Computed values

compound & space group & case & theory & result \\
\hline
L12 Al$_3$Ti & - & uniaxially strained by -3% along [110] & DFT (PBEsol) & electronic density of states near the Fermi level (within about 0.2 eV) 0.585 states/eV per atom; average Fermi velocity 5.119 10⁵ m/s; E(ε) − E(0) 9.515 meV per atom; tension-positive uniaxial stress -6.792 GPa \\
WMn$_4$ intermetallic & I4/m & - & DFT (PBEsol) & electronic density of states near the Fermi level (within about 0.2 eV) 1.276 states/eV per atom; spin polarization ratio near the Fermi energy 42.71 %; largest single-site spin moment (m$_{max}$) 1.097 μ_B \\
1T-TiS2 & P-3m1 & - & rev-vdW-DF2 & electronic density of states near the Fermi level (within about 0.2 eV) 0.177 states/eV per atom; average Fermi velocity 2.941 10⁵ m/s; Hill-averaged shear modulus G$_H$ 31.31 GPa; aggregate Young's modulus Y (VRH) 75.11 GPa; C11 143.3 GPa; C12 28.58 GPa \\
V$_2$CSn MAX phase & P6$_3$/mmc & - & hybrid DFT (HSE06) & electronic density of states near the Fermi level (within about 0.2 eV) 0.382 states/eV per atom \\